Simulation summary

## CaF<sub>3</sub>Li (space group Pm-3m, no. 221)
r2SCAN+D3(BJ) results
remark: doubtful: it includes the strain energy of another functional's geometry
E<sub>f</sub>: -3.7 eV/atom

## rock-salt NTh (space group Fm-3m, no. 225)
r2SCAN+rVV10 results
E<sub>f</sub>: -1.8 eV/atom
experimental value: formation enthalpy = -93.5 kcal/mol, or -2.03 eV/atom (single crystal, 298 K)

## Cl<sub>3</sub>Th (space group P6<sub>3</sub>/m, no. 176)
HSE06 hybrid DFT results
E<sub>f</sub>: -2.1 eV/atom

## Ni<sub>5</sub>Sb<sub>4</sub>Ti<sub>4</sub> (space group P-43m, no. 215)
r2SCAN meta-GGA results
E<sub>f</sub>: -0.5 eV/atom